Computed values

At the DFT (r2SCAN) level, KRa4F10 (I4/m) shows a Fermi-level DOS projected onto Ra 6d orbitals (per eV per Ra atom) of 0.019 and a Fermi-level DOS projected onto F 2p orbitals (per eV per F atom) of 1.54.
According to r2SCAN+U, ULiNaBr$_6$ (P$\bar{3}$1c, #163) has an effective density of states for holes at T = 300 K of 9.4e+20 per cm³, an E(VB) − E(VB−1) in the spin channel of the valence-band maximum of 0.00 eV and an energy offset to the valence-band maximum of the other spin channel of 0.75 eV.
At the DFT (r2SCAN) level, amorphous Mo44B40Ti10W6 (remark: a learned potential made the glass) shows a ρ of 8.62 g/cm³.
According to DFT (r2SCAN), Li$_5$NCl$_2$ (R$\bar{3}$m, #166) has a distance between the nearest lithium and nitrogen atoms of 1.91 Å and a distance between the nearest lithium and chlorine atoms of 2.51 Å.
According to r2SCAN+rVV10 with HSE06 band edges, $\mathrm{N_{S}}$ in α-lanthanum(III) sulfide (Wyckoff position 4c at (0.15, 0.25, 0.78), growth conditions giving the defect its lowest formation energy) has a ΔE$_f$(q = +3) with the Fermi energy at the VBM of 1.70 eV, a ΔE$_f$(q = +2) with the Fermi energy at the VBM of 0.87 eV, a ΔE$_f$(q = +1) with the Fermi energy at the VBM of 1.11 eV and a ΔE$_f$(q = -1) with the Fermi energy at the VBM of 2.88 eV.
According to PET-MAD-S 1.6 (machine-learned potential), Ga$_2$ZnAg$_2$S$_5$ (Cm, #8) ((001)-plane biaxial strain: -1.5%) has a strain energy per atom of 2.417 meV atom⁻¹ and an average in-plane stress (tensile positive) of -1.226 GPa.
At the r2SCAN+rVV10 level, ZrGa$_2$I$_4$Br$_2$ (C2/m, #12) shows an atomic volume of 37.0 Å^3/atom.
According to DFT (r2SCAN), Pd$_2$Ni$_3$V (Cmmm, #65) has a mean interband ε″ (800–2500 nm) of 70.